Calculated properties

## LiFe(AsO₄)(OH) (#2)
r²SCAN+rVV10 results
calculated density: 3.94 g/cm³
decomposition energy (negative if stable): -6 meV atom⁻¹
E_coh per atom: 4.56 eV/atom

## SiGe5N8 (Pm), neutral N vacancy (site 4 of 8), 28-atom cell
LDA results
remark: doubtful: the moment doesn't fit the electron count, so bands are partly filled on this k-mesh
net spin magnetisation per cell: 0.513 μ_B
largest local spin magnetic moment μ_spin: 0.082 μ_B